DFT results

- YPtIn₄ (Cmcm, orthorhombic): DFT (r2SCAN) calculated band gap 0.0 eV
- CoRuAl₂ (P4/mmm, tetragonal): DFT (PBEsol) calculated band gap 0.0 eV
- cubic lead(II) zirconate (Pm3̄m, cubic): SCAN calculated band gap 2.7 eV
- thallium(III) oxychloride (Pmmn, orthorhombic): DD-RSH-CAM with spin-orbit coupling calculated band gap 3.0 eV
- NbW2 (I4/mmm): DFT (r2SCAN) calculated band gap 0.0 eV
- CsLiTeO3 (R3m): G0W0 with spin-orbit coupling calculated band gap 6.1 eV
- GaNbCl₇ (Immm, orthorhombic): hybrid DFT (HSE06) calculated band gap 2.3 eV
- ZB indium monophosphide, +1% uniaxial strain along [111]: hybrid DFT (HSE06) calculated band gap 1.3 eV; vs lab value: unstrained InP (cubic (-43m), F-43m): band gap 1.35 eV
- SrGaSiH (P3m1), +1.2% biaxial strain in the (0001) plane: DFT (PBE) calculated band gap 0.3 eV
- Lu2WO6 (C2/c): hybrid DFT (HSE06) calculated band gap 3.7 eV
- Pb₃Po₂Se (P3̄m1, trigonal): hybrid DFT (HSE06) calculated band gap 0.6 eV
- Cs₂TiAs₂O₆ (R3̄m, rhombohedral): hybrid DFT (HSE06) calculated band gap 3.2 eV
- Cs2SnS3 (C2/m): hybrid DFT (HSE06) calculated band gap 3.5 eV
- Ba₂AsI (R3̄m, rhombohedral): hybrid DFT (HSE06) calculated band gap 1.8 eV
- Rh₃Pd₃AsTe₂ (P6̄2m, hexagonal): DFT (PBE) calculated band gap 0.0 eV
- chalcopyrite InAlAs2 (I-42d): hybrid DFT (HSE06) calculated band gap 1.6 eV